{"formula": "amorphous Al0.5N0.5", "case": "H interstitial, site average at EF = Ev, μ from the H2 molecule", "xc": "HSE06 hybrid DFT", "remark": "this method failed its lab check in oxides; a learned potential made the glass", "formation energy (charge +1) [eV]": -2.52, "formation energy (charge -1) [eV]": 2.80}
{"formula": "FeGdO4", "sg": "I4_1/amd", "xc": "HSE06 hybrid DFT", "computed band gap [eV]": 1.59}
{"formula": "FeLaTeO6", "sg": "P-31c", "xc": "r²SCAN+U", "volume [Å³ per atom]": 13.6}
{"formula": "NiYGe3", "sg": "Cmmm", "case": "(0 0 1)-oriented surface, top layer YGe, then NiGe2 and, on the other side, top layer NiGe2, then YGe", "xc": "r2SCAN meta-GGA", "mean surface energy [J/m²]": 1.41, "mean tensile surface stress averaged over directions [N/m]": 1.6}
{"formula": "MgO", "sg": "Pm-3m", "experiment": "MgO (NaCl type, Fm-3m): formation enthalpy = -601.7 kJ/mol (298 K)", "xc": "r2SCAN meta-GGA", "formation energy [eV per atom]": -2.16}
{"formula": "Ni2SrTeO6", "sg": "R3", "xc": "r²SCAN+U", "volume [Å³ per atom]": 11.7}
{"formula": "calcium ferrite-type magnesium aluminate", "xc": "r2SCAN meta-GGA", "field gradient Vzz (Mg) [×10²¹ V/m²]": 0.64, "field gradient's asymmetry (Mg)": 0.18, "quadrupole coupling size (Mg) [MHz]": 3.08, "highest NQR line (Mg) [MHz]": 0.919}
{"formula": "MoTi3Sr4O12", "sg": "C2/m", "xc": "r²SCAN+U", "energy above hull [meV/atom]": 7, "density [g/cm³]": 5.32}
{"formula": "Sc3Pd2Si3", "sg": "Cmcm", "xc": "r2SCAN meta-GGA", "states at the Fermi level [per eV per atom]": 0.38}
{"formula": "Ba2MnScTe5", "sg": "Cmc21", "xc": "r²SCAN+rVV10", "states at the Fermi level per eV per atom of its element (Ba 5d)": 0.044, "states at the Fermi level per eV per atom of its element (Mn 3d)": 0.24, "states at the Fermi level per eV per atom of its element (Sc 3d)": 0.061, "states at the Fermi level per eV per atom of its element (Te 5s)": 0.002, "states at the Fermi level per eV per atom of its element (Te 5p)": 0.39}
{"formula": "CdAgBaCl6", "sg": "C2", "xc": "r²SCAN+rVV10", "distance to the next valence band of its spin [eV]": 0.20}
{"formula": "PtPd", "sg": "Amm2", "case": "lattice fixed to that of NiPt", "xc": "DFT (PBEsol)", "density of states within about 0.2 eV of the Fermi level [states/eV per atom]": 1.740}
{"formula": "Zn3S2Te", "sg": "P6_3mc", "xc": "SevenNet-l3i5 (machine-learned potential)", "bulk modulus [GPa]": 56}
{"formula": "CaSc2O4", "sg": "Pnma", "case": "Ca migration by the vacancy mechanism, charge: 2, path: the easiest", "xc": "r²SCAN on a learned potential's paths", "migration barrier [eV]": 0.82}
{"formula": "B2 CoFe", "sg": "Pm-3m", "case": "+1.6% uniaxial strain along [001]", "experiment": "unstrained CoFe (CuZn type, Pm-3m): ordered moment = 3 μB (for Fe, ordered state)", "xc": "HSE12s", "density of states within about 0.2 eV of the Fermi level [states/eV per atom]": 0.116, "spin polarisation near the Fermi level [%]": 97.39, "largest spin moment on one atom [μB]": 3.452}
{"formula": "MoNbTi2", "sg": "C2/m", "xc": "r2SCAN meta-GGA", "electrons per atom (filled shells, Ti 3d)": 2.8, "band centre from the Fermi level (filled shells, Ti 3d) [eV]": -1.20, "electrons per atom (filled shells, Nb 4d)": 4.4, "band centre from the Fermi level (filled shells, Nb 4d) [eV]": -1.84, "electrons per atom (filled shells, Mo 4d)": 5.4, "band centre from the Fermi level (filled shells, Mo 4d) [eV]": -1.95}
{"formula": "Ba2As", "sg": "I4/mmm", "case": "(1 1 0)-oriented surface, top layer half a layer of Ba, then BaAs", "xc": "r²SCAN+rVV10", "work function [eV]": 2.11}
{"formula": "CuNi15Ge4", "sg": "P4/mmm", "xc": "r2SCAN meta-GGA", "nearest neighbours (Ni–Ge) [Å]": 2.47, "nearest neighbours (Ni–Cu) [Å]": 2.48, "nearest neighbours (Ni–Ni) [Å]": 2.48}
{"formula": "AlMgZr2", "sg": "Pmmm", "xc": "DFT (PBEsol)", "lowest optical phonon at the zone centre (negative if imaginary) [cm⁻¹]": 112.2, "electron-phonon coupling constant λ": 0.448, "electrons' mean free path at 300 K [nm]": 4.471}
{"formula": "Fd-3m C(110) on F-43m TmNiSb(110)", "xc": "r²SCAN+rVV10 with HSE06 band edges", "remark": "4f levels left out", "valence offset (film less substrate) [eV]": -1.06, "conduction offset (film less substrate) [eV]": 3.86}
{"formula": "Ca3AsP", "sg": "P21/c", "case": "at 300 K", "xc": "r²SCAN+rVV10", "cubic forces at classical thermal displacements percent of harmonic": 17, "four phonon percent of heat carrying phonons scattering": 7, "tunnelling percent of conductivity": 15}
{"formula": "Ru2LaSi2", "sg": "I4/mmm", "xc": "r2SCAN meta-GGA", "plasma energy [eV]": 4.2, "root mean square Fermi speed [×10⁶ m/s]": 0.58, "coupling weighted logarithmic mean phonon energy [meV]": 19, "coupling weighted root mean square phonon energy [meV]": 26, "lambda times mean square phonon energy [meV²]": 170, "phonon energy below which half of lambda lies [meV]": 16}
{"formula": "CuCeCsS3", "sg": "Cmcm", "case": "temperature: 300 K", "xc": "r²SCAN+rVV10", "cubic forces at classical thermal displacements percent of harmonic": 20, "four phonon percent of heat carrying phonons scattering": 14, "tunnelling percent of conductivity": 5}
{"formula": "Sb2S3 (antimony trisulfide)", "sg": "P-1", "case": "(0 0 1)-oriented surface, top layer S, then S and Sb", "xc": "r²SCAN+rVV10", "computed gap at face [eV]": 1.95}